| compound | space group | functional | DFT bandgap difference (zinc blende minus original structure) [eV] | volume difference of the zinc-blende polymorph relative to the original structure [%] |
|---|---|---|---|---|
| LiI | Fm-3m | the relaxation of a second structure type (r²SCAN) | 0.06 | 20.8 |